r2SCAN gives BaPdAuSn2 (P4/nmm) a field gradient Vzz (Ba) of 1.74 ×10²¹ V/m², a field gradient's asymmetry (Ba) of 0.00, a quadrupole coupling size (Ba) of 9.92 MHz, a highest NQR line (Ba) of 4.96 MHz, a field gradient Vzz (Pd) of -0.66 ×10²¹ V/m² and a field gradient's asymmetry (Pd) of 0.00.